intermetallic Hf6NiBi2 in P-62m, no. 189 | DFT-r2SCAN | volume of the unit cell 191.8 Å³ | number of formula units Z 1 | volume per atom 21.31 Å³
PtO (platinum oxide) in P42/mmc, no. 131 | DFT-r2SCAN (remark: doubtful: two programs disagree under PBEsol) | volume of the unit cell (4 atoms) 51.86 Å³
VSTe in R-3m, no. 166 | r²SCAN+D3(BJ) | volume of the unit cell (hexagonal axes, 18 atoms) 396.1 Å³
CuBa2O2F2 in I4/mmm, no. 139 | r²SCAN+rVV10 | volume of the unit cell 220.3 Å³ | number of atoms in the cell 14
chalcopyrite GaCuS2 | DFT (LDA) | volume of the unit cell 284.8 Å³ | number of formula units Z 4
Hf5O9S in Pca21 | DFT-r2SCAN | volume of the unit cell (Z = 4) 718.8 Å³ | volume per atom 11.98 Å³
intermetallic LaPd2Al2 in I4/mmm, no. 139 | DFT-r2SCAN | volume of the unit cell 198.5 Å³ | number of formula units Z 2 | volume per atom 19.85 Å³
HfZrSiO6 in P3m1 | MACE-MPA-0 (machine-learned potential) | volume of the unit cell 90.88 Å³ | number of formula units Z 1